DFT results

Formula; Space group; System; Method; Photon energy at which the imaginary part of the interband dielectric function reaches 1 (highest-conductivity polarization or polarization average) [eV]
Sc1 Te4 Y2; C2/m, no. 12; -; r²SCAN, for the best-conducting or the mean polarisation; 0.34
Ga6ON5; P3m1; wavelength: 555, thickness: 200; PBEsol, for the best-conducting or the mean polarisation; 0.66